Simulation summary

Y₂N (yttrium nitride) (space group R3̄m, rhombohedral) by r2SCAN+rVV10 → unit cell volume (hexagonal axes) 188.6 Å³, number of atoms in the cell 9
Mg₂SeIBr (space group C2/m, monoclinic) by PBEsol+D3(BJ) → unit cell volume 491.4 Å³, number of atoms in the cell 20
Mg5ZnN4 (space group Pmmn) by r²SCAN → unit cell volume 242.8 Å³, number of formula units Z 2
NpMn₂Si₂ (neptunium manganese silicide) (space group Immm, orthorhombic) by r²SCAN → unit cell volume (10 atoms) 167.1 Å³
Ca₃HfCrO₇ (calcium hafnium chromium oxide) (space group I4mm, tetragonal) by r²SCAN → unit cell volume 304.5 Å³, number of formula units Z 2, volume per atom 12.69 Å³
AgBiS₂ (silver bismuth sulfide) (space group C2/c, monoclinic) by r²SCAN → unit cell volume (16 atoms) 373.8 Å³, volume per atom 23.36 Å³
Zr2MnIr3 (space group R-3m) by r²SCAN → unit cell volume (hexagonal axes) 296.8 Å³, number of atoms in the cell 18
intermetallic Zr₆CuBi₂ (space group P6̄2m, hexagonal) by r²SCAN → unit cell volume (Z = 1) 202.0 Å³
CaH₂ (calcium hydride) (space group Fm3̄m, cubic) by PBEsol → unit cell volume (12 atoms) 154.2 Å³
ZnTeF₆ (space group R3̄, rhombohedral) by r2SCAN+rVV10 → unit cell volume (hexagonal axes, Z = 3) 325.7 Å³, volume per atom 13.57 Å³
LiMgRhH6 (space group F-43m) by PBEsol → unit cell volume 278.0 Å³, number of formula units Z 4, volume per atom 7.723 Å³
TiNb₇N₈ (titanium niobium nitride) (space group Cmmm, orthorhombic) by PBEsol → unit cell volume (32 atoms) 331.2 Å³